DFT results

- orthorhombic cadmium mercury telluride CdHgTe₂ (Pmn2₁): Stillinger-Weber (force field) unit cell volume 270.7 Å³, number of formula units Z 2
- cubic TiNbAl₄ intermetallic (F4̄3m): PET-MAD-S 1.6 (machine-learned potential) unit cell volume 375.9 Å³, number of formula units Z 4, volume per atom 15.66 Å³
- orthorhombic CaPtAl₂ intermetallic (Cmcm): r2SCAN cell volume 319.7 Å³, number of formula units Z 4
- tetragonal Fe₄Co₃Al₁₄ intermetallic (P4/mnc): r2SCAN unit cell volume (Z = 2) 574.1 Å³
- orthorhombic La₂Ga₂O₂Se₃S (Pmc2₁): HSE12s+SOC unit-cell volume 396.7 Å³, number of atoms in the cell 20
- tetragonal DySF (dysprosium sulfofluoride) (P4/nmm): r²SCAN+rVV10 volume of the conventional unit cell 95.22 Å³, number of atoms in the cell 6
- Cs3TlV2O6F2 (P-3m1): r2SCAN cell volume (Z = 1) 299.2 Å³
- monoclinic sodium iron bromide NaFe₃Br₉ (Cc): r²SCAN+U+rVV10 unit cell volume (52 atoms) 1699 Å³